DFT results

HfNiSi2 [Pmn2_1] was studied in DFT-PBEsol, where its volume of the conventional unit cell (8 atoms) equals 110.3 Å³.
Ba16Hf7GeO32 [P4/mmm] was studied in DFT-r2SCAN, where its volume of the conventional unit cell equals 922.9 Å³ and its number of atoms in the cell equals 56.
Within DFT-PBEsol, BaHfP2 [C2/m] is found to have a volume of the conventional unit cell (Z = 2) of 188.2 Å³.
TaNiSi4 [R-3m] was studied in DFT-r2SCAN, where its volume of the conventional unit cell (hexagonal axes, 18 atoms) equals 265.1 Å³.
Within MACE-MPA-0 (machine-learned potential), CuAgAu2Ga4O8 [C2/m] is found to have a volume of the conventional unit cell of 394.6 Å³ and a number of formula units Z of 2.
Within DFT-r2SCAN, Lu2Cu2In [P4/mbm] is found to have a volume of the conventional unit cell of 197.2 Å³ and a number of formula units Z of 2.
Within DFT-PBE, PtNiGeSi [Pm] is found to have a volume of the conventional unit cell of 117.1 Å³ and a number of formula units Z of 2.
Within PET-OMAD-S (machine-learned potential), BaSiGe [P213] is found to have a volume of the conventional unit cell (Z = 4) of 311.8 Å³.